At the TM level, Al2 As1 Ga2 N5 (R3m, rhombohedral) shows a cell volume (hexagonal axes) of 352.5 Å³ and a number of formula units Z of 3.

According to hybrid DFT (HSE06), Bi1 C2 In1 Y6 (Fm3̄m, cubic) has a cell volume (Z = 4) of 941.4 Å³.

According to GFN1-xTB (tight binding), Nb1 Se8 Zr3 (P6̄m2, hexagonal) (remark: doubtful: it relaxed to a cell whose proportions differ from the given one's by over 8%) has a cell volume of 269.1 Å³ and a number of atoms in the cell of 12.

According to DFT (PBEsol), Be1 Cl5 Cs1 Mg1 (P1, triclinic) has a cell volume (8 atoms) of 228.2 Å³ and a volume per atom of 28.52 Å³.

According to DFT (r2SCAN), O5 Pd2 Sr2 (P2₁/m, monoclinic) has a cell volume (Z = 2) of 241.7 Å³.

According to DFT (r2SCAN), Al2 Cu2 S1 Se2 Te1 (P1, triclinic) has a cell volume of 176.5 Å³ and a number of formula units Z of 1.

At the DFT (PBEsol) level, O4 Ti1 V1 (Cmmm, orthorhombic) shows a cell volume (12 atoms) of 120.5 Å³.

According to DFT (r2SCAN), O7 Sn2 Ta2 (P2₁, monoclinic) has a cell volume (22 atoms) of 306.9 Å³ and a volume per atom of 13.95 Å³.

At the GFN1-xTB (tight binding) level, As2 In3 P1 (P6₃mc, hexagonal) shows a cell volume of 330.3 Å³, a number of formula units Z of 2 and a volume per atom of 27.53 Å³.

According to DFT (r2SCAN), Co1 Mn6 Ru1 (P4/mmm, tetragonal) has a cell volume (Z = 1) of 108.2 Å³ and a volume per atom of 13.53 Å³.

At the DFT (r2SCAN) level, Al1 N1 V2 (R3̄m, rhombohedral) shows a cell volume (hexagonal axes, 12 atoms) of 140.9 Å³.

According to SevenNet-l3i5 (machine-learned potential), Cu7 Ti1 (Fm3̄m, cubic) has a cell volume of 399.8 Å³ and a number of atoms in the cell of 32.

According to r2SCAN+rVV10, Bi1 O1 Sr3 (Pm3̄m, cubic) has a cell volume of 135.1 Å³ and a number of atoms in the cell of 5.

At the PET-OMAD-S (machine-learned potential) level, Cd1 Ga4 S1 Sb4 (Cm, monoclinic) shows a cell volume of 555.7 Å³ and a number of atoms in the cell of 20.

According to DFT (r2SCAN), LaIrAl (Pbcm) has a cell volume (Z = 4) of 258.5 Å³.

At the r2SCAN+rVV10 level, Ca5 F1 P3 (P6₃/mcm, hexagonal) shows a cell volume (18 atoms) of 377.1 Å³.